First-principles data

crystal & symmetry & functional & result \\
\hline
trigonal Pb5Bi2Te8 & P-3m1 & r2SCANh & calculated minimum direct band gap 1.18 eV; density 7.78 g/cm3; energy relative to the most stable decomposition products 5 meV atom⁻¹ \\
RaEuTe2 & R-3m & HSE06 & calculated minimum direct band gap 1.72 eV \\
cubic calcium nitride fluoride (Ca2NF) & Fd-3m & HSE06 & calculated minimum direct band gap 3.00 eV; calculated band gap including spin-orbit coupling 3.00 eV \\
orthorhombic NiGeO3 & Pmma & HSE06 & calculated minimum direct band gap 3.11 eV \\